According to hybrid DFT (HSE06), WBi2O6 in P2/c, no. 13 has a volume of the conventional unit cell of 252.0 Å³ and a number of formula units Z of 2. At the r2SCAN+rVV10 level, LaGdI6 in R-3 shows a unit-cell volume (hexagonal axes, Z = 3) of 1147 Å³. At the PET-MAD-S 1.6 (machine-learned potential) level, zinc-blende ZnSe in F-43m shows a cell volume V of 181.9 Å³ and a number of formula units Z of 4. At the DFT (r2SCAN) level, Fe5ErP3 in Pnma, no. 62 shows a volume of the conventional unit cell of 472.7 Å³ and a number of formula units Z of 4. According to r2SCAN+rVV10, Zn7CdP16 in C2, no. 5 has a conventional cell volume of 1908 Å³ and a number of formula units Z of 4. At the DFT (r2SCAN) level, RbTaO2(OH)2 in Ama2 shows a volume of the conventional unit cell (32 atoms) of 360.6 Å³. At the DFT (r2SCAN) level, AlTi4GeC2 in P-6m2, no. 187 shows a unit-cell volume of 108.6 Å³ and a number of atoms in the cell of 8. At the PBE+D3(BJ) level, WSnS3Se in P3m1, no. 156 shows a unit cell volume (Z = 1) of 120.9 Å³. According to DFT (r2SCAN), Zr2CS MAX phase in P63/mmc has a cell volume (Z = 2) of 124.1 Å³. At the DFT (PBEsol) level, Ga2TeSe4 in I4/m shows a conventional cell volume (Z = 2) of 352.8 Å³ and a volume per atom of 25.20 Å³. According to r2SCAN+U, Cr5Nb2W2O18 in P42nm has a unit-cell volume (54 atoms) of 577.3 Å³. At the PBEsol+D3(BJ) level, In3P2As in P3m1 shows a unit cell volume (Z = 1) of 152.6 Å³. At the DFT (PBEsol) level, Cs2O in P42/mnm, no. 136 shows a unit cell volume of 207.3 Å³ and a number of formula units Z of 2. At the DFT (r2SCAN) level, SrLuO4B in Pnma, no. 62 shows a cell volume of 371.8 Å³, a number of atoms in the cell of 28 and a volume per atom of 13.28 Å³. At the DFT (r2SCAN) level, InMgYb in P-62m, no. 189 shows a volume of the conventional unit cell (Z = 3) of 234.8 Å³ and a volume per atom of 26.09 Å³. At the rev-vdW-DF2 level, TiHfSSe3 in Pm, no. 6 shows a unit cell volume of 135.1 Å³, a number of atoms in the cell of 6 and a volume per atom of 22.52 Å³. According to DFT (PBE), V4C in Pm-3m, no. 221 has a unit cell volume of 62.88 Å³, a number of formula units Z of 1 and a volume per atom of 12.58 Å³. At the DFT (PBE) level, Sn3Si in R3m, no. 160 shows a unit cell volume (hexagonal axes) of 386.5 Å³, a number of formula units Z of 3 and a volume per atom of 32.21 Å³. At the HSE06+D3 level, AlB2-type TaB2 in P6/mmm, no. 191 shows a conventional cell volume of 26.34 Å³ and a number of atoms in the cell of 3. According to hybrid DFT (HSE06), BeSiAsP in I212121, no. 24 has a cell volume (Z = 4) of 282.9 Å³. At the DFT (r2SCAN) level, RuCaGe4 in I4/mcm, no. 140 shows a unit cell volume (24 atoms) of 478.3 Å³. According to DFT-LDA, MoBiAs in Cmc21 has a conventional cell volume (Z = 4) of 240.5 Å³ and a volume per atom of 20.04 Å³. According to MACE-MPA-0 (machine-learned potential), Ga3LuY3B in Cm, no. 8 has a unit cell volume (Z = 2) of 352.6 Å³. At the MACE-MPA-0 (machine-learned potential) level, La6SbPO6 in Cm, no. 8 shows a unit cell volume of 601.2 Å³ and a number of formula units Z of 2. According to DFT (PBE), TiCu2Li2S4 in I-42m, no. 121 has a unit cell volume (Z = 2) of 331.7 Å³. According to MS2, GaLiO2 in Pna21, no. 33 has a volume of the conventional unit cell of 171.5 Å³, a number of formula units Z of 4 and a volume per atom of 10.72 Å³. According to DFT (r2SCAN), LaSr in Cmmm, no. 65 has a unit cell volume (Z = 2) of 179.7 Å³ and a volume per atom of 44.93 Å³. According to DFT (PBEsol), ZrBi2BaO6 in R3, no. 146 has a conventional cell volume (hexagonal axes, Z = 3) of 483.7 Å³. At the revPBE level, cerussite (PbCO3) shows a cell volume V of 296.6 Å³, a number of formula units Z of 4 and a volume per atom of 14.83 Å³. According to DFT (r2SCAN), Mn4NaAsS3 in Pmm2, no. 25 has a unit-cell volume of 225.7 Å³ and a number of atoms in the cell of 9. At the DFT (r2SCAN) level, monoclinic BiBaO3 in C2/m, no. 12 shows a unit cell volume (Z = 4) of 332.4 Å³ and a volume per atom of 16.62 Å³. According to DFT (r2SCAN), MgGa2O4 in Cm has a cell volume V of 1139 Å³ and a number of formula units Z of 16.